r2SCAN+rVV10 gives tetragonal Ag2MgGaTe4 [I-4] an energy above the convex hull of 78 meV/atom, an E_coh of 3.00 eV atom⁻¹, a DOS at the Fermi level of 0.70 per eV per atom, an unrenormalised electronic heat capacity coefficient of 13.20 mJ/(mol K²), a D_calc of 5.47 g/cm^3 and a formation energy with SOC of -0.351 eV atom⁻¹.
r²SCAN predicts that Tm(SO4)(OH) [P21/c] has a vibrational contribution to the entropy at 50 K of 9.6 J/(mol K), a vibrational contribution to the entropy at 100 K of 34.4 J/(mol K), a vibrational contribution to the entropy at 200 K of 84.8 J/(mol K), a vibrational contribution to the entropy at 298 K of 128.8 J/(mol K), a vibrational contribution to the entropy at 600 K of 230.4 J/(mol K) and a vibrational contribution to the entropy at 1000 K of 319.2 J/(mol K).
PBEsol+DMFT predicts that orthorhombic AuCu2GaS4 [Ama2] (remark: doubtful: differences from other cells or methods may come from unequal k-meshes, smearings or other settings) has a Sommerfeld coefficient γ of 9.552 mJ/(mol K²).
r2SCAN, harmonic predicts that Zn2OS [I-42d] has a r2SCAN first phonon gap ω_top/ω_bottom (no gap = 1) of 1.09, a zero-point energy (r2SCAN) of 48.5 meV/atom and a S_vib(298 K, r2SCAN) of 102.8 J/(mol K).
r²SCAN gives Ta3CAs [Cmcm] an energy above the convex hull of 111 meV/atom, an E_coh of 7.43 eV atom⁻¹, a DOS at the Fermi level of 0.39 per eV per atom, an unrenormalised electronic heat capacity coefficient of 4.55 mJ/(mol K²), a D_calc of 14.26 g/cm^3 and a formation energy with SOC of -0.564 eV atom⁻¹.
r²SCAN gives Sr4Al3Ge [Pmm2] an energy above the convex hull of 64 meV/atom, an E_coh of 3.09 eV atom⁻¹, a DOS at the Fermi level of 0.65 per eV per atom, an unrenormalised electronic heat capacity coefficient of 12.32 mJ/(mol K²) and a D_calc of 3.23 g/cm^3.
r²SCAN gives V5RhSi2 [P-4m2] an energy above the convex hull of 0.0 meV/atom, an E_coh of 5.38 eV atom⁻¹, a DOS at the Fermi level of 0.69 per eV per atom, an unrenormalised electronic heat capacity coefficient of 13.04 mJ/(mol K²) and a D_calc of 6.74 g/cm^3.
r²SCAN gives Zr2Pd2CuAgIn2 [P-4m2] an energy above the convex hull of 19 meV/atom, an E_coh of 4.40 eV atom⁻¹, a DOS at the Fermi level of 0.37 per eV per atom, an unrenormalised electronic heat capacity coefficient of 6.88 mJ/(mol K²) and a D_calc of 9.29 g/cm^3.
r²SCAN gives SrAu2In3 [C2/m] an energy above the convex hull of 48 meV/atom, an E_coh of 3.16 eV atom⁻¹, a DOS at the Fermi level of 0.38 per eV per atom, an unrenormalised electronic heat capacity coefficient of 5.40 mJ/(mol K²), a D_calc of 9.11 g/cm^3 and a formation energy with SOC of -0.533 eV atom⁻¹.
r²SCAN gives monoclinic Sr2Ni2Ge [C2/c] an energy above the convex hull of 125 meV/atom, an E_coh of 3.62 eV atom⁻¹, a DOS at the Fermi level of 0.62 per eV per atom, an unrenormalised electronic heat capacity coefficient of 7.25 mJ/(mol K²) and a D_calc of 5.53 g/cm^3.
r2SCAN+U gives orthorhombic SrFe3(PO4)3 [Imma] a constant-volume heat capacity at 50 K of 44 J/(mol K), a constant-volume heat capacity at 100 K of 131 J/(mol K), a constant-volume heat capacity at 200 K of 251 J/(mol K), a constant-volume heat capacity at 298 K of 319 J/(mol K), a constant-volume heat capacity at 600 K of 414 J/(mol K) and a constant-volume heat capacity at 1000 K of 450 J/(mol K).
r2SCAN+rVV10 predicts that orthorhombic Ag2SbSe2S [Cmc2_1] has an energy above the convex hull of 101 meV/atom, an E_coh of 3.03 eV atom⁻¹, a DOS at the Fermi level of 0.77 per eV per atom, an unrenormalised electronic heat capacity coefficient of 10.92 mJ/(mol K²), a D_calc of 5.95 g/cm^3 and a formation energy with SOC of -0.095 eV atom⁻¹.
r²SCAN gives rhombohedral YScMg2Au4 [R-3m] an energy above the convex hull of 6 meV/atom, an E_coh of 3.95 eV atom⁻¹, a DOS at the Fermi level of 0.46 per eV per atom, an unrenormalised electronic heat capacity coefficient of 8.64 mJ/(mol K²), a D_calc of 10.35 g/cm^3 and a formation energy with SOC of -0.817 eV atom⁻¹.
PBEsol+DMFT at 600 K with a fixed double counting gives orthorhombic NbNiSi [Pnma] a proportion of states on the magnetic ions at the poorer edge of the DMFT band gap, defined as 0 if the gap is absent or set by a broad band of 0.00 % and an electronic heat capacity coefficient by DMFT of 5.28 mJ/(mol K²).
r²SCAN gives orthorhombic ScMgInSn [Pmmm] an energy above the convex hull of 41 meV/atom, an E_coh of 3.27 eV atom⁻¹, a DOS at the Fermi level of 0.45 per eV per atom, an unrenormalised electronic heat capacity coefficient of 4.20 mJ/(mol K²), a D_calc of 5.67 g/cm^3 and a formation energy with SOC of -0.419 eV atom⁻¹.
r²SCAN predicts that tetragonal Hf3CuZn2 [P4/mmm] has an energy above the convex hull of 54 meV/atom, an E_coh of 4.50 eV atom⁻¹, a DOS at the Fermi level of 0.78 per eV per atom, an unrenormalised electronic heat capacity coefficient of 10.98 mJ/(mol K²), a D_calc of 11.63 g/cm^3 and a formation energy with SOC of -0.177 eV atom⁻¹.